Simulation summary

Compound	Symmetry	Method	Volume of the conventional unit cell [Å³]	Number of atoms in the cell
AuNa2Rb2Br2Cl	P2/m	PET-OMat-S (machine-learned potential)	284.2	8